First-principles data

According to r2SCAN+rVV10, AgI [P6<sub>3</sub>mc, no. 186] has a valence-band hole effective mass within the ab plane of 2.0 m0 and a m*<sub>h</sub>,∥c of 1.4 m0.

According to DFT-r2SCAN, Nb<sub>2</sub>ThSrO<sub>8</sub> [I-4, no. 82] has an electron DOS mass m<sub>de</sub> of 6.8 m0, a N<sub>c</sub> at room temperature of 4.4e+20 cm^-3, an energy distance from the lowest conduction band to the next of 0.18 eV, an effective mass of a hole (m*<sub>h</sub>) of 3.4 m0, a density of states effective mass of holes of 8.5 m0 and a N<sub>v</sub> at room temperature of 6.2e+20 cm^-3.

At the r2SCANh level, geikielite (MgTiO3) [R-3] shows a net magnetic moment μ of 0.00 μB/atom.

According to DFT-PBEsol, Hf8Ru3Pt [P4/mmm] has a single-crystal elastic constant C33 of 214.3 GPa, a single-crystal elastic constant C44 of 80.95 GPa, a Poisson's ratio (Voigt–Reuss–Hill average) of 0.302, a longitudinal sound velocity v<sub>l</sub> (polycrystalline) of 4.224 km s⁻¹, a speed of sound (shear waves, polycrystal) of 2.251 km s⁻¹ and a Debye temperature derived from elastic moduli of 284.7 K.

According to DFT (LDA), ordered Hg<sub>0.25</sub>Zn<sub>0.75</sub>Se [R3m, no. 160] (on the lattice of HgZn3S4) has a calculated band gap of 0.54 eV.

According to r2SCAN+rVV10, non-crystalline In<sub>0.66</sub>Si<sub>0.22</sub>Ge<sub>0.12</sub>O<sub>1.67</sub> (remark: a learned potential made the glass; this method failed its lab check; its conductivities tend to be low) has an Allen-Feldman thermal conductivity at room temperature of 0.641 W/m·K and a thermal diffusivity D at room temperature of 0.278 mm²/s.

According to r2SCAN+SOC, holes in CaFe2O4-type La<sub>2</sub>BaO<sub>4</sub> has a thermopower at 900 K for a doping level of 1e+18 cm⁻³ of 831 μV/K, a thermopower at 900 K for a doping level of 1e+19 cm⁻³ of 632 μV/K, a thermopower at 900 K for a doping level of 1e+20 cm⁻³ of 434 μV/K and a thermopower at 900 K for a doping level of 1e+21 cm⁻³ of 239 μV/K.

At the PET-OMat-S (machine-learned potential) level, Mo3Pt [P2/m] shows a lowest zone-center optical phonon frequency (negative if imaginary) of 79.29 cm^-1.

At the DFT-r2SCAN level, Rh2FeSb [I4/mmm] shows an interband ε<sub>2</sub> at 3 eV of 17 and an interband ε<sub>2</sub> at 5 eV of 7.4.

According to DFT-r2SCAN, HfMn2Ga4 [Immm] (remark: doubtful) has an average volume per atom of 15.9 Å3/atom.

According to r2SCAN+rVV10, SnTe [Pnma, no. 62] (at 1 GPa) has a lowest zone-center optical phonon frequency (negative if imaginary) of 22.09 cm^-1.

According to DFT-r2SCAN, ZnPt<sub>3</sub>Ba<sub>3</sub> [Cmcm, no. 63] has a Zn-site V<sub>zz</sub> of 9.23 ×10²¹ V/m², an asymmetry parameter η of the Zn EFG tensor of 0.84, a Zn quadrupolar coupling constant C<sub>Q</sub> (absolute value) of 27.2 MHz and a max. NQR freq. (Zn) of 7.39 MHz.

According to HSE06+SOC, holes in BiMgSr<sub>2</sub>P [Cmc2<sub>1</sub>, no. 36] has a thermopower at 600 K for a doping level of 1e+18 cm⁻³ of 446 μV/K, a thermopower at 600 K for a doping level of 1e+19 cm⁻³ of 257 μV/K and a thermopower at 600 K for a doping level of 1e+20 cm⁻³ of 121 μV/K.

At the DFT-r2SCAN level, Zn<sub>4</sub>PtIrGe<sub>2</sub> [P-6m2, no. 187] shows a formation energy of -0.28 eV per atom.

At the DFT-r2SCAN level, the (211) surface plane of Heusler InAu<sub>2</sub>Sc shows a surface energy per unit area of 1.12 J m-2.

According to DFT-r2SCAN, Cu<sub>6</sub>PtRh [P4/mmm, no. 123] has a bulk modulus K of 189 GPa.

According to r2SCAN+rVV10, NH<sub>4</sub>AlI<sub>4</sub> [I4<sub>1</sub>/a, no. 88] has an energy above the convex hull of 0.0 meV atom⁻¹, an atomisation energy per atom of 2.98 eV per atom, a volumetric mass density of 3.57 g/cc and a formation energy per atom including spin-orbit coupling of -0.598 eV per atom.

According to r2SCAN+U+rVV10 shifted to the HSE06 gap, VInPbCl<sub>6</sub> [P312, no. 149] has an index of refraction at 589 nm for light polarized perpendicular to the c-axis of 2.08 and an index of refraction along c at a wavelength of 589 nm of 2.07.

According to DFT (LDA), B2 RhAl [Pm-3m] has an average volume per atom of 12.9 Å3/atom.

According to DFT-r2SCAN, η-Co<sub>6</sub>W<sub>6</sub>C has a distance between the nearest tungsten and carbon atoms of 2.15 angstrom and a closest Co–Co contact distance of 2.34 angstrom.

At the DFT-r2SCAN level, CoMg<sub>2</sub>H<sub>5</sub> [P4/nmm, no. 129] (at 300 K) shows a phonon frequency at which cumulative κ<sub>lat</sub> reaches 50% of the total of 111 cm^-1 and a phonon frequency at which cumulative κ<sub>lat</sub> reaches 90% of the total of 203 cm^-1.

According to r2SCAN+U, CoBaF<sub>4</sub> [Cc, no. 9] has a Co quadrupolar coupling constant C<sub>Q</sub> (absolute value) of 98.1 MHz and a max. NQR freq. (Co) of 21.0 MHz.

At the MACE-MPA-0 (machine-learned potential) level, SnHgYb [P6<sub>3</sub>mc, no. 186] (-2% biaxial strain in the (0001) plane) (remark: without LO-TO splitting) shows an ω<sub>max</sub>(Γ) of 143 cm^-1.

According to r2SCAN with HSE06 band edges, the point defect V<sub>N</sub> in Ba<sub>3</sub>NF<sub>3</sub> [P2<sub>1</sub>/m, no. 11] (in equilibrium with the phases into which the crystal would decompose) (remark: further charges may be stable) has a formation energy (charge +3, Fermi level at VBM) of -1.79 eV, a formation energy (charge +2, Fermi level at VBM) of -1.75 eV and a formation energy (charge +1, Fermi level at VBM) of -0.26 eV.

According to DFT-r2SCAN, Ga<sub>4</sub>In<sub>3</sub>Pd<sub>4</sub> [Immm, no. 71] has a Ga-site V<sub>zz</sub> of -5.86 ×10²¹ V/m², an asymmetry parameter η of the Ga EFG tensor of 0.14, a Ga quadrupolar coupling constant C<sub>Q</sub> (absolute value) of 24.2 MHz and a max. NQR freq. (Ga) of 12.2 MHz.

At the RPA@r2SCAN level, RbSbTe<sub>2</sub> [R3m, no. 160] (remark: doubtful: it includes the strain energy of another functional's geometry) shows a formation energy of -0.56 eV per atom.

According to DFT-r2SCAN, Ag<sub>5</sub>NaF<sub>6</sub> [C2/m, no. 12] has a formation energy of -1.44 eV per atom.

At the r2SCAN+D3(BJ) level, Be2F3I [Cm] (remark: without LO-TO splitting) shows an ω<sub>max</sub>(Γ) of 1037 cm^-1.

At the r2SCAN+rVV10 level, BiBaLiSe<sub>3</sub> [P2<sub>1</sub>/m, no. 11] shows an electron occupation of the 5p subshell per barium atom of 6.0, an occupied Ba 5p band centre relative to the VBM of -12.49 eV, an electron occupation of the 6s subshell per bismuth atom of 2.0, an occupied Bi 6s band centre relative to the VBM of -9.81 eV, an electron occupation of the 6p subshell per bismuth atom of 2.3 and an electron occupation of the 4p subshell per selenium atom of 5.0.

At the MS-PBEl level, InSrBa<sub>2</sub>O [P4/mmm, no. 123] shows a formation energy of -1.24 eV per atom.

According to DFT-r2SCAN, the (100) surface plane of Al<sub>3</sub>PAs<sub>2</sub> [I-4m2, no. 119] (4.0 Å film) (remark: doubtful: it includes the strain energy of another functional's geometry) has a surface energy per unit area of 0.73 J m-2.

According to r2SCAN+rVV10 shifted to the HSE06 gap, C14H6F8Si [C2/c] has a refractive index extrapolated to infinite wavelength of 1.75, a high-frequency dielectric constant ε<sub>∞</sub> of 3.08, a real refractive index (589 nm) of 1.82, a Δn(λ → ∞) of 0.450, a birefringence Δn at 589 nm of 0.540 and an Abbe number (ν<sub>d</sub>) of 15.